Co$_2$Ag (#140) by PBEsol+DMFT -> electronic specific heat coefficient C$_{el}$/T 147.30 mJ/(mol K²)
TlCu$_4$F$_7$ (#71) by r²SCAN -> E above hull 99 meV atom⁻¹, cohesive energy (E$_{coh}$) 3.60 eV per atom, D(E$_F$) 0.39 per eV per atom, unrenormalized Sommerfeld coefficient γ$_0$ 11.0 mJ/(mol K²), theoretical density 6.13 g/cm3, E$_{form}$ (SOC) -1.596 eV per atom